Crystal, Space group, Theory, Remark, Net magnetic moment [μB per formula unit]
BaP3, C2/m, r2SCAN+rVV10, -, 0.00
Co1 Ir1 La1 O6, #149, r2SCAN+rVV10, other calculations of this phase find no net moment, 2.98
Cs3Ca2I2Br5, I4/mmm, r2SCAN, -, 0.00
As6 Co1 Fe5 Li6, #21, r2SCAN, -, 0.00
Zr2Co3, Immm, r2SCAN, -, 0.00
Co1 Ga2 Gd1, #65, PBEsol, other calculations of this phase find no net moment, 7.09
Cl6 Cu1 Li1 Rb2, #58, r2SCAN+rVV10, -, 0.00
Mg1 Ni2 O6 Sb1, #146, r2SCAN+rVV10, -, 0.00
MnFe2Ga3, P4/mmm, r2SCAN, -, 0.00
Cr1 Fe2 O6 Ru1, #146, r2SCAN+U, -, 2.0
Mn1 Na5 O4, #31, r2SCAN, other calculations of this phase find no net moment, 4.0
Mn2CoO6, P-31m, r2SCAN, -, 7.00
C4 Nb4 Ti1, #5, r2SCAN, -, 0.00
Fe5 Ru4 Si3, #44, HISS, another spin order may be lower, 16.10
Co2 Fe1 Ge4 Mn1 Sc2, #21, PBEsol+SOC, not the ground state; doubtful: the result may owe much to the strain of another method's geometry, 5.07
Co1 Nb1 Si1, #62, r2SCAN, -, 0.00
(BrCl)(ICl), Aem2, r2SCAN+D4, -, 0.00
Ce1 O4 Ta1, #36, PBE, -, 1.00
MoBe12, I4/mmm, r2SCAN, -, 0.00
Cu1 Fe1 Pd3, #63, r2SCAN, -, 4.16
Al1 Ga1 In1 Mn3, #6, LDA, another spin order may be lower, 7.77
Au2 V1, #63, vdW-DF2, -, 0.00
B8 Ga23 N32 Sb1, #1, HSE06, -, 0.00
Ir1 Re6 W1, #187, r2SCAN, -, 0.00